Calculated properties

Ba2YMoO6 (P-1) / r2SCAN+U / convex hull distance ΔE_hull 0.0 meV atom⁻¹ / calculated density 6.20 g/cm³
GaPdHf4 (P4/mcc), Ag atom occupying a Pd lattice site (Ag_{Pd}), 1 of 4 replaced / r2SCAN meta-GGA / DOS near E_F (about ±0.4 eV) 0.964 states/eV per atom
CuLiK2F6 (Fm-3m) / r2SCAN+U / ΔH_f -2.6 eV per atom
SiO2 (101) (P4_12_12) on an AgAlS2 (110) substrate / r2SCAN+rVV10 with HSE06 band edges / valence-band offset (SiO2 minus AgAlS2) -3.11 eV / conduction-band offset (SiO2 minus AgAlS2) 1.25 eV
CoSr3NaO6 (R-3c) / HSE06 hybrid DFT / calculated minimum direct band gap 2.15 eV
Ba5Ga4Se10 (Fmm2) / r2SCAN+rVV10 and r2SCAN / elastic stiffness constant C11 70.0 GPa / elastic stiffness constant C12 28.9 GPa / elastic stiffness constant C13 20.2 GPa / elastic stiffness constant C22 76.5 GPa / elastic stiffness constant C23 25.8 GPa / elastic stiffness constant C33 51.9 GPa
AgHgC2O6 (C2/c) / HSE06 hybrid DFT / largest unsigned sphere-projected magnetic moment among silver sites 0.47 Bohr magnetons
Rh5Hf4Y (P4/mmm) / r2SCAN meta-GGA / Y 4d partial density of states at the Fermi level per eV per Y atom 0.62 / Hf 5d partial density of states at the Fermi level per eV per Hf atom 0.56 / Rh 4d partial density of states at the Fermi level per eV per Rh atom 0.51
Zn2ScLa (Fm-3m) / DFT (PBEsol) / lowest zone-centre optic mode frequency (negative when imaginary) 99.58 cm-1 / electron-phonon mass enhancement parameter λ 1.117 / 300 K electron mean free path 1.732 nm
KBaBiWO6 (F-43m) / PBEsol0 / calculated direct band gap 3.686 eV
GaNi3Sc4 (R-3m) / r2SCAN meta-GGA / interband part of Im ε(ω) at a photon energy of 0.5 eV 103 / interband part of Im ε(ω) at a photon energy of 0.75 eV 28 / interband part of Im ε(ω) at a photon energy of 1 eV 14 / interband part of Im ε(ω) at a photon energy of 1.25 eV 8.4 / interband part of Im ε(ω) at a photon energy of 1.5 eV 5.7 / interband part of Im ε(ω) at a photon energy of 2 eV 9.2
RhBiLa2O6 (P2_1/c) / r2SCAN meta-GGA / elastic stiffness constant C46 7.2 GPa
ordered ZrSi0.5Ge0.5O4 (I-4m2), -1% isotropic strain within the (110) plane / rMGGAC / calculated direct band gap 5.611 eV
YLa3O6 (C2/m) / r2SCAN meta-GGA / calculated density 6.36 g/cm³ / formation energy ΔE_cp relative to the most competing phases 28 meV atom⁻¹ / cohesive energy (E_coh) 6.99 eV per atom
B11 AgTi (P4/nmm), Ag_Ti + Ti_Ag antisite pair, charge: 0 / r2SCAN meta-GGA / energy cost of swapping two nearby atoms 1.67 eV
WBaO4-II / r2SCANh / ΔH_f -2.8 eV per atom [measured: WBaO4 (I41/a): formation enthalpy = -407.7 kcal/mol (298 K)]